r2SCAN+U gives tetragonal SrNiCmO$_4$ [I4mm] a net moment of 8 μB per formula unit, a magnetisation of 1.06 T and a spin polarisation at Fermi level of 100 %.